Calculated properties

Mn21W2C6 (space group No. 225) was studied in DFT-r2SCAN, where its magnetic moment per atom equals 0.52 μB/atom.
Al9Fe4TbSi6 (space group No. 137) was studied in DFT-r2SCAN, where its Si 3p electron count per atom (filled states) equals 2.8 and its centroid of the occupied Si 3p PDOS (EF = 0) equals -4.51 eV.
Within EAM (force field), Ni4Fe (space group No. 71) ((100) in-plane biaxial strain of +3%, no out-of-plane cell relaxation) (remark: without LO-TO splitting) is found to have a top zone-centre optical mode of 288 cm⁻¹.
ZnTeO4 (space group No. 13) was studied in DFT-PBEsol, where its conduction-band effective mass equals 0.23 m_e.
Within DFT-r2SCAN, ZnAgSr2F8 (space group No. 2) is found to have a linear pressure coefficient of Eg of 5.4 meV/GPa, a theoretical change in band gap per unit volumetric strain of -0.26 eV, a theoretical hydrostatic deformation potential of the lowest direct gap (dE/d ln V) of 2.22 eV, a normalized volume derivative of the magnetic moment, (V/M)(dM/dV) of 0.08 and a hydrostatic bulk modulus of 48.5 GPa.
Within r2SCAN+rVV10, the (21-30) surface plane of MgLi2B3 (space group No. 194) is found to have a surface energy per unit area of 1.01 J m-2.
Within DFT-r2SCAN, Tl3Pr (space group No. 221) is found to have a N(EF) of 0.47 per eV per atom.
Free carriers (electrons) in Hg4Te3S (space group No. 115) was studied in r2SCAN + SOC (remark: The undoped crystal's own electrons and holes change the coefficient by 10 μV/K or more up to 10¹⁸ per cm³ at 300 K, up to 10¹⁹ at 600 K and up to 10¹⁹ at 900 K, and the second set's often at heavier doping and lower temperature too. Those values hang on the gap, and on giving electrons and holes the same relaxation time. r2SCAN usually makes a gap too narrow), where its thermoelectric power (TEP) at room temperature with doping of 1e+18 per cubic centimetre equals -80 μV/K, its thermoelectric power (TEP) at room temperature with doping of 1e+19 per cubic centimetre equals -87 μV/K and its thermoelectric power (TEP) at room temperature with doping of 1e+20 per cubic centimetre equals -25 μV/K.
Measurements on GdTiO3 (Pnma) find a saturation moment per atom of 1.16 μB (at high field, magnetization). GdTiO3 (space group Pnma) was studied in r2SCAN+U, where its magnetization equals 1.18 T.
trirutile MgBi2O6 was studied in HSE06 + SOC, where its undoped Seebeck coefficient at 600 K equals -751 μV/K and its undoped Seebeck coefficient at 900 K equals -529 μV/K.
Ir3Ni (space group No. 187) was studied in DFT-r2SCAN, where its Re(ε) at 633 nm equals -13 and its ε2 at 633 nm equals 32.
A La antisite on the Hf site (La_Hf) in Hf2CuLaN4 (space group No. 63) was studied in DFT-HSE06, where its (-/0) CTL above the VBM equals 0.00 eV and its (-/0) CTL below the CBM equals 1.01 eV.
TlMgSm (space group No. 189) was studied in r2SCAN + SOC (remark: The undoped crystal's own electrons and holes change the coefficient by 10 μV/K or more up to 10²⁰ per cm³ at 300 K, up to 10²⁰ at 600 K and up to 10²¹ at 900 K, and the second set's often at heavier doping and lower temperature too. Those values, of which some even have their sign reversed, hang on the overlap, and on giving electrons and holes the same relaxation time. r2SCAN can close a real gap. In the DFT code and without spin-orbit coupling, HSE06 gives these bands no gap), where its intrinsic a-axis conductivity normalised by the relaxation time τ at room temperature equals 12 ×10¹⁸ per Ω m s, its intrinsic a-axis conductivity normalised by the relaxation time τ at 600 K equals 14 ×10¹⁸ per Ω m s, its intrinsic a-axis conductivity normalised by the relaxation time τ at 900 K equals 17 ×10¹⁸ per Ω m s, its undoped electrical conductivity over relaxation time along the c axis at room temperature equals 37 ×10¹⁸ per Ω m s, its undoped electrical conductivity over relaxation time along the c axis at 600 K equals 41 ×10¹⁸ per Ω m s and its undoped electrical conductivity over relaxation time along the c axis at 900 K equals 50 ×10¹⁸ per Ω m s.
AlAgSe2 (space group No. 115) was studied in r2SCAN + SOC, where its intrinsic a-axis thermopower at 900 K equals -528 μV/K and its undoped c-axis Seebeck coefficient at 900 K equals -574 μV/K.
Ni12Lu2As7 (space group No. 174) was studied in DFT-r2SCAN, where its cell volume per atom equals 13.3 Å³/atom.
Within r2SCAN+rVV10 shifted to the HSE06 gap, PaScLiSe4 (space group No. 74) is found to have a n(0) of 2.41, an electronic contribution to the dielectric constant of 5.79, an index of refraction at 589 nm of 2.62, a long-wavelength birefringence of 0.025, an optical birefringence at 589 nm of 0.154 and an E_onset (direct absorption, α = 1/μm) of 1.87 eV.
Sc3IrPd2 (space group Cmmm) was studied in DFT-r2SCAN, where its Sc 3d electron count per atom (filled states) equals 1.8, its centroid of the occupied Sc 3d PDOS (EF = 0) equals -2.73 eV, its Ir 5d electron count per atom (filled states) equals 8.1, its centroid of the occupied Ir 5d PDOS (EF = 0) equals -3.08 eV, its Pd 4d electron count per atom (filled states) equals 9.3 and its centroid of the occupied Pd 4d PDOS (EF = 0) equals -3.72 eV.
The (001) surface plane of MgBaO2 (space group No. 62) (12.0 Å thick layer) was studied in DFT-PBEsol, where its surface EA equals 1.94 eV.
Within DFT-r2SCAN, amorphous Sn80Hf15In5 oxide (remark: a learned potential made the glass) is found to have a DC dielectric constant of 15.892.
SnSr2O4 (space group No. 64) (biaxially strained by -2% in the (100) plane) was studied in rigid-ion Morse (force field) (remark: doubtful), where its minimum optical phonon frequency ω_min at the Γ point (imaginary modes negative) equals 84.24 cm⁻¹.
The (130) surface plane of NiZr3O (space group No. 63) (spin-restricted) was studied in DFT-r2SCAN, where its workfunction equals 3.63 eV.
Within DFT-r2SCAN, HfSrBaS4 (space group No. 11) is found to have a minimum optical phonon frequency ω_min at the Γ point (imaginary modes negative) of -55.14 cm⁻¹, an average high-frequency dielectric constant of 4.391 and a mean long-wavelength refractive index of 2.095.
Within r2SCAN+U+rVV10, Mn3In2F8 (space group C2/m) is found to have a formation energy per atom of -2.53 eV per atom.
WGaInO6 (space group No. 163) (-0.5% strain applied along the [0001] axis) was studied in HSE06+BSE, where its binding energy Eb of the lowest-energy direct exciton equals 0.641 eV, its spectral position of the lowest-energy bright exciton equals 3.740 eV and its refractive index at 589 nm including excitonic effects equals 2.385.